Computed values

formula & symmetry & system & theory & result \\
\hline
theta-AlF3 & - & Al(i) defect, at the allowed chemical potentials that minimize its formation energy & r2SCAN with HSE06 band edges & formation energy with Fermi level at valence band top (charge +3) -13.05 eV; formation energy with Fermi level at valence band top (charge +2) -7.85 eV; formation energy with Fermi level at valence band top (charge +1) -2.43 eV; formation energy with Fermi level at valence band top (charge 0) 5.56 eV; formation energy with Fermi level at valence band top (charge -1) 14.04 eV \\
Nb2PS10 & P21212 & O on S's site, site 4c at 0.19 0.72 0.07, in the growth that favours it most & r2SCAN+rVV10 with HSE06 band edges & formation energy with Fermi level at valence band top (charge 0) 0.60 eV; formation energy with Fermi level at valence band top (charge -1) 1.99 eV; formation energy with Fermi level at valence band top (charge -2) 3.17 eV \\